Computed values

single-layer PtS2 contacted by TaSe2; r2SCAN+rVV10; work of separation without relaxation 0.315 J/m^2; interlayer distance 3.12 Å; work function Φ of the contact 5.62 eV; shift of the vacuum level caused by the 2D overlayer -0.00771 eV
SiGe(110) contacted by LaZn; r2SCAN with HSE06 band edges (remark: this method failed its lab check); Φ_Bn 0.68 eV; Φ_Bp 0.35 eV
tetragonal Bi2ThO4Te in P4/mmm, tetragonal; r2SCAN+rVV10; cell volume per atom 18.1 Å³ per atom
Fe6ZnSi in P4/mmm, on the lattice of Fe6SnSi; r2SCAN meta-GGA (remark: doubtful: it relaxed to a cell whose proportions differ from the given one's by over 8%); lowest zone-center optical phonon frequency (negative if imaginary) 133.7 cm⁻¹
monoclinic Na3ErY2S6 in C2/m, monoclinic; HSE06 hybrid DFT (remark: 4f levels left out); calculated bandgap 3.26 eV
tetragonal ScPd6Sb in P4/mmm, tetragonal; PBEsol+SOC; ρ_a(300 K) 26 μΩ·cm; ρ_c(300 K) 30 μΩ·cm
double perovskite Ba2YSbO6, Mn-on-Sb substitution (MnSb); HSE06 hybrid DFT; charge-state transition level (+1/+2) referenced to the VBM 0.07 eV; charge-state transition level (+1/+2) under the CBM 5.65 eV; charge-state transition level (0/+1) referenced to the VBM 0.34 eV; charge-state transition level (0/+1) under the CBM 5.39 eV; charge-state transition level (-1/0) referenced to the VBM 0.65 eV; charge-state transition level (-1/0) under the CBM 5.07 eV
Ca6Sn2NH in Fm-3m, temperature: 600, bands: hse06, carriers: holes, doping: 19; r2SCAN's bands fitted to HSE06's (with spin-orbit coupling); E_CBM − E_VBM of the bands used (HSE06+SOC) 0.92 eV